cubic NiAl12 [Im-3] | r2SCAN | unit cell volume 412.6 Å³ | number of formula units Z 2
hexagonal Ta3AsTe3 [P63/m] | r2SCAN | unit-cell volume 334.5 Å³ | number of atoms in the cell 14
orthorhombic InGa2As3 [Imm2] | rev-vdW-DF2 | unit cell volume 308.2 Å³ | number of atoms in the cell 12
hcp Ag [P63/mmc] | PBE | volume of the conventional unit cell (2 atoms) 36.36 Å³
TaNbS5 [P21/m] | r2SCAN | unit cell volume (14 atoms) 405.4 Å³
rhombohedral CH6F6N3As [R-3m] | r²SCAN+D4 | unit cell volume (hexagonal axes) 964.0 Å³ | number of atoms in the cell 102
monoclinic YSi [P21/m] | HSE06 | volume of the conventional unit cell 86.17 Å³ | number of formula units Z 2
triclinic PtCu2P2 [P1] | r²SCAN+rVV10 | cell volume (80 atoms) 1118 Å³
AlBNP [P-6m2] | PBE+D3(BJ) | volume of the conventional unit cell 56.11 Å³ | number of formula units Z 1
Ti2CuPdGa2 [P-6m2] | TM | unit cell volume (6 atoms) 87.73 Å³
rhombohedral Au4CaSb2 [R-3m] | r²SCAN+rVV10 | unit cell volume (hexagonal axes) 462.3 Å³ | number of atoms in the cell 21 | volume per atom 22.01 Å³
tetragonal TlCuSe [P4/nmm] | r²SCAN+rVV10 | unit cell volume (6 atoms) 133.9 Å³
tetragonal Pt2AlGaGe2 [P-4m2] | r2SCAN | volume of the unit cell 105.2 Å³ | number of formula units Z 1
Cu2Sb-type MnZnSb [P4/nmm] | r²SCAN+rVV10 | volume of the unit cell 109.3 Å³ | number of formula units Z 2
monoclinic RbSeO2F [P21/m] | r2SCAN | unit-cell volume (10 atoms) 202.4 Å³
tetragonal RuZn3 [I4/mmm] | PBEsol | volume of the conventional unit cell (16 atoms) 212.2 Å³